DFT results

[r2SCAN shifted to the HSE06 gap] CuAlGeS4 [I-4, No. 82]: refractive index perpendicular to the c axis at 589 nm = 2.54, n (E ∥ c, λ = 589 nm) = 2.56